1. manganese metasilicate (MnSiO$_3$) [P2$_1$/c, monoclinic]: r²SCAN+D3 (remark: D3 may have made this false) polycrystalline shear modulus G 48.7 GPa, aggregate Young's modulus 123 GPa, orientation-averaged Poisson's ratio 0.266, elastic constant C$_{11}$ 209 GPa, elastic constant C$_{12}$ 93.5 GPa, elastic constant C$_{13}$ 81.5 GPa